First-principles data

DFT-r2SCAN predicts that V6AlGe (Pm-3) has a formation energy of -0.28 eV per atom.